DFT results

formula	symmetry	case	method	result	measured
β-tin	-	+3% biaxial strain in the (001) plane	PBEsol	wavenumber of the lowest-lying optical phonon at the Brillouin zone centre (negative if imaginary) 36.00 cm^-1; phonon-limited in-plane resistivity ρ_ab at 300 K 10.66 μΩ-cm; c-axis electron-phonon resistivity at 300 K 14.13 μΩ-cm; λ 0.881; electron MFP at 300 K 7.541 nm	unstrained Sn (I41/amd): electron–phonon coupling constant 0.72 (tunnelling); unstrained Sn (tetragonal, I41/amd): resistivity 13.3 μΩ cm (along c, 298 K); unstrained Sn (β, I41/amd): resistivity 9.9 μΩ cm (single crystal, in the basal plane, 298 K)
lutetium	No. 194	-	PBE	wavenumber of the lowest-lying optical phonon at the Brillouin zone centre (negative if imaginary) 67.94 cm^-1	-
TlNaO2	No. 166	-	PBEsol	wavenumber of the lowest-lying optical phonon at the Brillouin zone centre (negative if imaginary) 132.3 cm^-1; Tr(κ_L)/3 at 300 K 5.386 W/m-K; 300 K lattice thermal conductivity (LTC) transverse to the c axis 6.292 W/m-K; c-axis phonon thermal conductivity κ_ph at T = 300 K 3.574 W/m-K; mean phonon thermal conductivity κ_ph at 300 K, excluding phonon-isotope scattering 5.392 W/m-K	-
rock-salt titanium monocarbide	No. 225	+3.38% shear strain between [110] and [001]	MACE-MPA-0 (machine-learned potential)	wavenumber of the lowest-lying optical phonon at the Brillouin zone centre (negative if imaginary) 458.1 cm^-1	-
Hf2TaC2N	P3m1	-	PBEsol	wavenumber of the lowest-lying optical phonon at the Brillouin zone centre (negative if imaginary) 93.93 cm^-1; phonon-limited in-plane resistivity ρ_ab at 300 K 28.07 μΩ-cm; c-axis electron-phonon resistivity at 300 K 30.86 μΩ-cm; λ 0.730; electron MFP at 300 K 4.407 nm	-
HfMoN	P3m1	-	PET-OMat-S (machine-learned potential)	wavenumber of the lowest-lying optical phonon at the Brillouin zone centre (negative if imaginary) 111.9 cm^-1	-
HfSiC2	No. 160	-	LDA	wavenumber of the lowest-lying optical phonon at the Brillouin zone centre (negative if imaginary) 125.2 cm^-1	-
B2 MgAg	Pm-3m	+4.5% biaxial strain in the (001) plane, other dimensions held	r2SCAN	wavenumber of the lowest-lying optical phonon at the Brillouin zone centre (negative if imaginary) 169.3 cm^-1; phonon-limited in-plane resistivity ρ_ab at 300 K 5.209 μΩ-cm; c-axis electron-phonon resistivity at 300 K 5.230 μΩ-cm; λ 0.319; electron MFP at 300 K 19.35 nm	unstrained MgAg (Pm-3m): resistivity 4.873 μΩ cm
InScN2	No. 160	at 10 GPa	PBEsol	wavenumber of the lowest-lying optical phonon at the Brillouin zone centre (negative if imaginary) 96.69 cm^-1; Tr(κ_L)/3 at 300 K 54.09 W/m-K; 300 K lattice thermal conductivity (LTC) transverse to the c axis 64.76 W/m-K; mean phonon thermal conductivity κ_ph at 300 K, excluding phonon-isotope scattering 54.30 W/m-K	-
Cu2BaSe2	No. 139	-	PBEsol	wavenumber of the lowest-lying optical phonon at the Brillouin zone centre (negative if imaginary) 50.50 cm^-1	-
Al6NbTa	No. 65	-	MACE-MPA-0 (machine-learned potential)	wavenumber of the lowest-lying optical phonon at the Brillouin zone centre (negative if imaginary) 128.0 cm^-1	-
WC-type molybdenum mononitride	-	-	vdW-DF-cx	wavenumber of the lowest-lying optical phonon at the Brillouin zone centre (negative if imaginary) 507.6 cm^-1	-
VWC2	No. 25	-	PET-MAD-S 1.6 (machine-learned potential)	wavenumber of the lowest-lying optical phonon at the Brillouin zone centre (negative if imaginary) 228.0 cm^-1	-
Zr2HfCN2	No. 156	-	PBEsol	wavenumber of the lowest-lying optical phonon at the Brillouin zone centre (negative if imaginary) 126.2 cm^-1; phonon-limited in-plane resistivity ρ_ab at 300 K 13.72 μΩ-cm; c-axis electron-phonon resistivity at 300 K 13.76 μΩ-cm; λ 0.584; electron MFP at 300 K 6.840 nm	-
Zn2Nb	No. 227	-	PBEsol	wavenumber of the lowest-lying optical phonon at the Brillouin zone centre (negative if imaginary) 102.5 cm^-1; λ 0.237; electron MFP at 300 K 8.909 nm	-
TiAgPtRu	No. 216	-	PET-OMAD-S (machine-learned potential)	wavenumber of the lowest-lying optical phonon at the Brillouin zone centre (negative if imaginary) 135.9 cm^-1	-